Computed values

Compound & Symmetry & Theory & Result \\
\hline
SbAlPAs & Cm & DFT-r2SCAN & volume of the unit cell 596.8 Å³; number of atoms in the cell 24 \\
rhombohedral bismuth & R-3m & PET-OMAD-S (machine-learned potential) & volume of the unit cell (hexagonal axes, 6 atoms) 206.5 Å³ \\
HfZr2Rh4As4 & Pm & DFT-r2SCAN & volume of the unit cell (Z = 1) 191.7 Å³ \\
Ag2CuPSe4 & I-4 & SCAN0 & volume of the unit cell (16 atoms) 368.8 Å³ \\
Ni3Pt & Imm2 & DFT-PBEsol & volume of the unit cell (8 atoms) 94.09 Å³; volume per atom 11.76 Å³ \\
Ga2AlB3N2P4 & Cm & DFT-PBEsol & volume of the unit cell (24 atoms) 313.3 Å³ \\
Cu2CdGeTe4 & I-4 & SevenNet-l3i5 (machine-learned potential) & volume of the unit cell (16 atoms) 473.3 Å³ \\
CrAgGe2 & P4/mmm & DFT-r2SCAN & volume of the unit cell (20 atoms) 326.8 Å³ \\
Y6OsO12 & R-3 & DFT-r2SCAN & volume of the unit cell (hexagonal axes, Z = 3) 768.4 Å³ \\
MgHfPtZn & P-42m & DFT-r2SCAN & volume of the unit cell 271.8 Å³; number of atoms in the cell 16; volume per atom 16.99 Å³ \\
Ca2AuZn3 & R-3m & SG4 & volume of the unit cell (hexagonal axes, 18 atoms) 349.5 Å³ \\
Mg2Sb2SeS3I2 & Cm & vdW-DF & volume of the unit cell 571.5 Å³; number of formula units Z 2 \\
CaAu2P & Cm & TM & volume of the unit cell (8 atoms) 170.3 Å³; volume per atom 21.29 Å³ \\
Ti2NiSi2 & P4/mbm & DFT (LDA) & volume of the unit cell (Z = 2) 132.8 Å³ \\
Ba2Fe2O3S2 & R-3c & DFT-r2SCAN & volume of the unit cell (hexagonal axes) 1238 Å³; number of formula units Z 6; volume per atom 22.93 Å³ \\
Cd8Se3Te5 & Pm & DFT (LDA) & volume of the unit cell 494.1 Å³; number of formula units Z 1 \\
lanthanum yttrium oxide (LaYO3) & C2/m & DFT-r2SCAN & volume of the unit cell (20 atoms) 297.9 Å³; volume per atom 14.90 Å³ \\
Ta2MoAlN2 & P4/nmm & DFT-PBEsol & volume of the unit cell (12 atoms) 144.9 Å³ \\
TaVGe & P4/nmm & MACE-MPA-0 (machine-learned potential) & volume of the unit cell 90.98 Å³; number of atoms in the cell 6; volume per atom 15.16 Å³ \\
CH2N4 & P1 & r2SCAN+D3(BJ) & volume of the unit cell (7 atoms) 69.93 Å³ \\
wurtzite cadmium telluride & P63mc & PET-OMat-S+D3(BJ) (machine-learned potential) & volume of the unit cell (Z = 2) 138.9 Å³ \\
Ba2CuAgC & P4/mmm & DFT-r2SCAN & volume of the unit cell 129.5 Å³; number of atoms in the cell 5 \\
Th4GeAs3 & Pm-3m & r2SCAN+rVV10 & volume of the unit cell 217.4 Å³; number of atoms in the cell 8 \\
NaLaSn2O6 & I-42m & DFT-PBEsol & volume of the unit cell 257.5 Å³; number of atoms in the cell 20; volume per atom 12.88 Å³ \\